DFT results

1. GdVO4 (space group I41/amd): r²SCAN in-plane electron effective mass m*_ab 1.4 m₀, conduction-band effective mass along c 1.1 m₀
2. monoclinic KPbFe2Br8 (space group C2/m, monoclinic): r2SCAN+U+rVV10 mean K Bader volume 23.2 Å³, mean Pb Bader volume 25.2 Å³, mean Fe Bader volume 13.5 Å³, mean Br Bader volume 39.8 Å³
3. monoclinic KMn(CN)3 (space group P2_1/c, monoclinic): r²SCAN number of 3p electrons per potassium atom in filled states 6.0, occupied K 3p band center relative to the valence band maximum -13.80 eV, number of 3d electrons per manganese atom in filled states 5.5, occupied Mn 3d band center relative to the valence band maximum -2.46 eV, number of 2p electrons per carbon atom in filled states 2.5, occupied C 2p band center relative to the valence band maximum -4.82 eV
4. rhombohedral Bi2TeS2 (space group R3m, rhombohedral), carriers: electrons, per-atom: 0.05: r²SCAN superconducting critical temperature T_c with 0.05 added electrons per atom in r2SCAN 1.2 K, superconducting critical temperature T_c at an electron doping of 0.05 per atom (anisotropic theory, r2SCAN) 1.4 K, EPC constant λ at an n-type doping level of 0.05 electrons/atom (r2SCAN) 0.57, logarithmic average phonon frequency ω_log at a doping of 0.05 electrons per atom in r2SCAN 6.9 meV
5. Hf4ZnInC2 (space group P-6m2), (11-20) surface, 4.9 Å film: PBEsol surface energy 2.32 J/m2
6. Ca3SiO5 (space group P63mc): r²SCAN electron polaron coupling constant α 2.43, binding energy of the electron polaron 161 meV, m*_pol (electron) 0.81 m₀, mean LO phonon frequency ω_LO 64 meV
7. orthorhombic Ta3B4 (space group Immm, orthorhombic): r²SCAN ħω_p 6.03 eV, root-mean-square Fermi velocity 7.71 ×10⁵ m/s, bulk resistivity × electron mean free path 10.8 ×10⁻¹⁶ Ω m², lowest plasma frequency ω_p 5.58 eV, largest principal value of ω_p 6.59 eV, ρλ along the most favorable axis 8.93 ×10⁻¹⁶ Ω m²
8. K2LiTaSe4 (space group Fddd): r2SCAN+rVV10 E above hull 0.0 meV per atom, cohesive energy (E_coh) 4.10 eV/atom, density 4.05 g/cc, heat of formation with spin-orbit effects included -1.275 eV/atom